{"formula": "SrCa2PbSe4", "sg": "P2/m", "xc": "DFT-PBEsol", "volume of the conventional unit cell (Z = 1) [Å³]": 218.2}
{"formula": "AgAlTeS", "sg": "I212121, No. 24", "xc": "r²SCAN+rVV10", "volume of the unit cell [Å³]": 403.4, "number of formula units Z": 4}